DFT results

Q: What does r2SCAN + spin-orbit coupling give for ZnMg5N4 (space group Pmmn)?
A: The undoped a-axis Seebeck coefficient at 900 K is -183 μV/K, the Seebeck coefficient Sb of the undoped material at 900 K is -781 μV/K and the Sc (undoped, 900 K) is -796 μV/K.

Q: What does r²SCAN give for Hf6RuN (space group P-1)?
A: The calculated Eg is 0.0 eV.